formula; space group; theory; e-ph-limited resistivity at 300 K, minimised over current direction [μΩ-cm]
tetragonal Si2Y3; P4/mbm; r²SCAN; 87.10